{"compound": "CaMoF6", "space_group": "R-3m", "method": "MS-B86bl", "density of electronic states g(E) within roughly 0.2 eV on either side of the Fermi level [states/eV per atom]": 0.690, "spin polarization P close to the Fermi level [%]": 100, "largest atomic spin magnetic moment [Bohr magnetons]": 1.738}
{"compound": "TaS2", "space_group": "Cm", "method": "r2SCAN+D3(BJ)", "a-axis length [Å]": 5.747, "unit cell dimension b [Å]": 3.318, "c-axis length [Å]": 6.405, "density ρ [g/cm^3]": 6.984, "avg. NN distance r_NN [Å]": 2.466, "average nearest-neighbor distance around Ta (CN = 6) [Å]": 2.466, "lab value": "TaS2 (hexagonal): density = 6.86 g/cm³ (298 K)"}
{"compound": "PbZrO3/LaScO3 heterostructure grown on Sr0.5Pb0.5ZrO3(001)", "method": "a dielectric-dependent hybrid+SOC", "remark": "this method failed a lab check: barrier for electrons", "conduction band offset E_c(LaScO3) − E_c(PbZrO3) [eV]": 1.671}
{"compound": "RbCeMgTe3", "space_group": "Cmcm", "method": "HSE06", "calculated VBM–CBM gap [eV]": 2.53}